DFT results

C₁₂H₁₃N₃ (No. 2) by r2SCAN+rVV10 => energy above hull 190 meV/atom, cohesive energy 4.91 eV/atom, density 1.33 g/cm³
CaMg₃(CO₃)₄ (No. 155) by DFT (r2SCAN) (remark: signs depend on the cell's orientation) => ions' part of the Pockels coefficient (r11) -0.72 pm/V, ions' part of the Pockels coefficient (r41) 0.77 pm/V
Tl₂AgYBr₆ (No. 14) by r2SCAN+rVV10 => field gradient Vzz (Tl) -3.80 ×10²¹ V/m², field gradient's asymmetry (Tl) 0.16, field gradient Vzz (Ag) 1.37 ×10²¹ V/m², field gradient's asymmetry (Ag) 0.72, field gradient Vzz (Y) -0.82 ×10²¹ V/m², field gradient's asymmetry (Y) 0.92
Sr₆Si₂NF (No. 225), mobile electrons by HSE06+SOC => Seebeck coefficient at 600 K (doping 1e+18 per cm³) -296 μV/K, Seebeck coefficient at 600 K (doping 1e+19 per cm³) -244 μV/K, Seebeck coefficient at 600 K (doping 1e+20 per cm³) -102 μV/K
Pb2CaNBi (P4/mmm) by DFT (PBEsol) => volume 24.4 Å³/atom
Cu2CdSnTe4 (I-42m), Ho on Cd's site, in the growth that favours it most by r2SCAN+rVV10 with HSE06 band edges => formation energy with Fermi level at valence band top (charge +1) 1.15 eV, formation energy with Fermi level at valence band top (charge 0) 1.84 eV, formation energy with Fermi level at valence band top (charge -1) 2.93 eV
Y3GaC (Pm-3m) by DFT (r2SCAN) => elastic constant (C11) 193 GPa, elastic constant (C12) 29.4 GPa, elastic constant (C44) 64.9 GPa
Fd-3m zinc gallate (110) covered by Pm-3m VTc (110) by r2SCAN+rVV10 => shortest distance across 1.89 Å, interface dipole -0.40 eV
Ta(PO₄)₂ (No. 62) by hybrid DFT (HSE06) => theoretical least direct gap 1.07 eV, theoretical band gap with spin-orbit coupling 1.07 eV
Ti₄MoCu (No. 123) by DFT (r2SCAN) => magnon bandwidth 125 meV
non-crystalline Si–Al–O–N (26.4 at.% Si, 11.8 at.% Al, 44.5 at.% O and 17.3 at.% N) by r2SCAN with HSE06's shift (remark: a learned potential made the glass) => theoretical Tauc gap 5.371 eV, refractive index at 633 nm 1.685
YScAl₂O₆ (No. 148) by DFT (PBEsol) => theoretical smallest direct gap 4.988 eV
La5Si3O13 (P63/m) by DFT (r2SCAN) => volume 14.2 Å³/atom
La6P2Te3S (C2/m) by r2SCAN+rVV10 => interband ε2 (3 eV) 5.2, interband ε2 (5 eV) 8.3
Co₄Ni₂Cu (No. 156) by DFT (PBEsol) => density of states within about 0.4 eV of the Fermi level 1.002 states/eV per atom, spin polarisation near the Fermi level -55.74 %, largest spin moment on one atom 1.702 μB
Fm-3m terbium nitride (100) covered by Pnma germanium monosulfide (001) by r2SCAN+rVV10 => work of separation 1.19 J/m², shortest distance across 1.90 Å, interface dipole 1.58 eV
ZrIr₂Pt (No. 123) by DFT (PBEsol) => volume 15.4 Å³/atom
VBO₄ (No. 82), mobile electrons by r2SCAN+SOC (remark: The electrons are so heavy that they may hop rather than move in bands, which the calculation assumes) => Seebeck coefficient at 900 K (doping 1e+18 per cm³) -871 μV/K, Seebeck coefficient at 900 K (doping 1e+19 per cm³) -672 μV/K, Seebeck coefficient at 900 K (doping 1e+20 per cm³) -474 μV/K, Seebeck coefficient at 900 K (doping 1e+21 per cm³) -274 μV/K
Be₁₁RhSe₁₂ (No. 5) by r2SCANh => volume 18.1 Å³/atom
La₅CuZn₄ (No. 123) by DFT (r2SCAN) => shear modulus 24.9 GPa, Young's modulus 64.3 GPa, Poisson ratio 0.29, density 6.51 g/cm³, hydrostatic bulk modulus 50.7 GPa, universal anisotropy index 0.51
Sr₂Pt₄AlGe₃ (No. 115) by DFT (r2SCAN) => bulk modulus 110 GPa
Sr₂Cu₂S₃ (No. 12), (20-1)-oriented surface, top layer Cu, then S, from the bulk band edges by DFT (r2SCAN) => surface electron affinity 3.29 eV
Sc3Bi2Sb (Immm) by r2SCAN+rVV10 => mean Bader charge (Sc) 1.56 e, mean Bader charge (Bi) -1.52 e, mean Bader charge (Sb) -1.64 e
Ba₂Cu₂O₅ (No. 33), (011)-oriented surface, top layer Ba, then O by DFT (r2SCAN) => mean surface energy 0.66 J/m², mean tensile surface stress averaged over directions 0.6 N/m